tetragonal Hf4Ru5In in P4/mmm by r2SCAN meta-GGA → bare Drude plasma energy 3.93 eV, minimum unscreened plasma energy over polarizations 3.16 eV, position of the lowest plasmon resonance 12.92 eV, solar absorptance at zero transmittance 49 %, luminous transmittance of a 10 nm thick film 23 %, bandwidth of hyperbolic dispersion 0.00 eV
hexagonal Mg2TiZn6 in P6/mmm by r2SCAN meta-GGA → bare Drude plasma energy 5.00 eV, minimum unscreened plasma energy over polarizations 4.90 eV, position of the lowest plasmon resonance 12.90 eV, plasmonic FOM (−Re ε/Im ε) at 633 nm 0.37, solar absorptance at zero transmittance 32 %, luminous transmittance of a 10 nm thick film 16 %
tetragonal CaY2Sc in P4/mmm by r2SCAN meta-GGA → bare Drude plasma energy 1.97 eV, minimum unscreened plasma energy over polarizations 1.51 eV, position of the lowest plasmon resonance 10.84 eV, plasmonic FOM (−Re ε/Im ε) at 633 nm 0.46, solar absorptance at zero transmittance 42 %, luminous transmittance of a 10 nm thick film 37 %
tetragonal TaIr2Pd in P4/mmm by r2SCAN meta-GGA → bare Drude plasma energy 4.73 eV, minimum unscreened plasma energy over polarizations 4.53 eV, solar absorptance at zero transmittance 41 %, luminous transmittance of a 10 nm thick film 10 %, bandwidth of hyperbolic dispersion 0.00 eV, interband ε2 averaged over 800–2500 nm 29
tetragonal LaScPt2Ga in I-4m2 by r2SCAN meta-GGA → bare Drude plasma energy 3.62 eV, minimum unscreened plasma energy over polarizations 2.42 eV, position of the lowest plasmon resonance 13.11 eV, plasmonic FOM (−Re ε/Im ε) at 633 nm 0.15, solar absorptance at zero transmittance 44 %, luminous transmittance of a 10 nm thick film 36 %
V4Cr5Al in P4/mmm by r2SCAN meta-GGA → bare Drude plasma energy 4.49 eV, minimum unscreened plasma energy over polarizations 2.20 eV, position of the lowest plasmon resonance 16.84 eV, solar absorptance at zero transmittance 46 %, luminous transmittance of a 10 nm thick film 17 %, bandwidth of hyperbolic dispersion 0.00 eV
Pd7Pt5 in C2/m by r2SCAN meta-GGA → bare Drude plasma energy 6.25 eV, minimum unscreened plasma energy over polarizations 4.99 eV, plasmonic FOM (−Re ε/Im ε) at 633 nm 1.3, solar absorptance at zero transmittance 19 %, luminous transmittance of a 10 nm thick film 22 %, bandwidth of hyperbolic dispersion 0.00 eV
monoclinic Y6Sb5Te in C2/m by r2SCAN+rVV10 → bare Drude plasma energy 3.13 eV, position of the lowest plasmon resonance 0.81 eV, transparency bandwidth above the plasmon resonance 0.15 eV, solar absorptance at zero transmittance 62 %, luminous transmittance of a 10 nm thick film 35 %, bandwidth of hyperbolic dispersion 0.00 eV
monoclinic Mg2TaPd8 in C2/m by r2SCAN meta-GGA → bare Drude plasma energy 3.19 eV, minimum unscreened plasma energy over polarizations 2.69 eV, solar absorptance at zero transmittance 38 %, luminous transmittance of a 10 nm thick film 15 %, bandwidth of hyperbolic dispersion 0.00 eV, interband ε2 averaged over 800–2500 nm 41
orthorhombic NbBeSi in Pnma by r2SCAN meta-GGA → bare Drude plasma energy 4.24 eV, minimum unscreened plasma energy over polarizations 3.37 eV, position of the lowest plasmon resonance 20.61 eV, solar absorptance at zero transmittance 43 %, luminous transmittance of a 10 nm thick film 22 %, bandwidth of hyperbolic dispersion 0.00 eV
tetragonal Ti4WIr3 in I4/mmm by r2SCAN meta-GGA → bare Drude plasma energy 3.95 eV, minimum unscreened plasma energy over polarizations 2.99 eV, position of the lowest plasmon resonance 13.54 eV, solar absorptance at zero transmittance 40 %, luminous transmittance of a 10 nm thick film 9 %, bandwidth of hyperbolic dispersion 0.00 eV
tetragonal Sr2Ga7Si in P-4m2 by r2SCAN meta-GGA → bare Drude plasma energy 5.30 eV, minimum unscreened plasma energy over polarizations 1.81 eV, position of the lowest plasmon resonance 13.11 eV, solar absorptance at zero transmittance 37 %, luminous transmittance of a 10 nm thick film 17 %, bandwidth of hyperbolic dispersion 0.05 eV
Ni2FeS4 in Fd-3m by r2SCAN meta-GGA → bare Drude plasma energy 2.23 eV, position of the lowest plasmon resonance 21.28 eV, solar absorptance at zero transmittance 54 %, luminous transmittance of a 10 nm thick film 25 %, interband ε2 averaged over 800–2500 nm 13
tetragonal SrRu2P2 in I4/mmm by r2SCAN meta-GGA → bare Drude plasma energy 3.80 eV, minimum unscreened plasma energy over polarizations 3.38 eV, position of the lowest plasmon resonance 17.98 eV, solar absorptance at zero transmittance 55 %, luminous transmittance of a 10 nm thick film 36 %, bandwidth of hyperbolic dispersion 0.00 eV
monoclinic RhHfTe4 in P2/m by r2SCAN+rVV10 → bare Drude plasma energy 2.72 eV, minimum unscreened plasma energy over polarizations 1.06 eV, position of the lowest plasmon resonance 18.00 eV, solar absorptance at zero transmittance 58 %, luminous transmittance of a 10 nm thick film 31 %, bandwidth of hyperbolic dispersion 0.22 eV
LaAu5In in I-4m2 by r2SCAN meta-GGA → bare Drude plasma energy 4.62 eV, minimum unscreened plasma energy over polarizations 4.47 eV, position of the lowest plasmon resonance 10.89 eV, plasmonic FOM (−Re ε/Im ε) at 633 nm 0.22, solar absorptance at zero transmittance 38 %, luminous transmittance of a 10 nm thick film 24 %